Q: What does r²SCAN give for Ta6Nb5 (C2/m)?
A: The L* (CIELAB colour) is 73 and the color coordinate a* is 4.

Task: estimate the r²SCAN result for LaZrCu2 (P4/mmm).
Answer: L* (CIELAB colour) 76, color coordinate a* 0.00, b* 7 and colour coordinate C* (CIELAB) 7